Simulation summary

According to r²SCAN, ZrNbO4F [C2/m] (remark: doubtful) has a CBM effective mass of 1.19 mₑ. According to r2SCAN+rVV10, MgHTe [C2/m] has a CBM effective mass of 0.48 mₑ. According to LDA, BaGa2Se4 [Cccm] has a CBM effective mass of 0.37 mₑ. At the r2SCAN+U level, Rb2Mn2(SO4)3 [P213] shows a CBM effective mass of 0.51 mₑ. According to GGA-PBEsol, NaKTe [F-43m] has a CBM effective mass of 0.25 mₑ. At the r²SCAN level, MgZnPdO4 [Imma] shows a CBM effective mass of 0.75 mₑ. According to r²SCAN, Li3Pm2YS6 [C2/m] has a CBM effective mass of 0.48 mₑ. According to MVS, Pb2CdBeSe4 [P3m1] has a CBM effective mass of 0.87 mₑ. According to HSE, Al4NPAs2 [Pm] has a CBM effective mass of 0.19 mₑ. At the r²SCAN level, KMgP [P4/nmm] shows a CBM effective mass of 0.25 mₑ. At the r2SCAN+U+rVV10 level, CsTl2MnCl5 [I4/mcm] shows a CBM effective mass of 0.85 mₑ. At the r²SCAN level, Ba5Bi4 [Cmce] (remark: doubtful: the gap is so narrow that the bands may be inverted) shows a CBM effective mass of 0.56 mₑ.